Calculated properties

Calculations on a pair made of a magnesium vacancy defect and the hydrogen interstitial in MgO (magnesia) with PBE0 yield a transition level above valence band (+1/0) of 0.60 eV, a transition level above valence band (0/-1) of 1.09 eV and a transition level above valence band (-1/-3) of 6.90 eV.